First-principles data

* NpBr3 [P63/m]: HSE03 (remark: other calculations of this phase find no net moment) total spin moment 4.0 μB per formula unit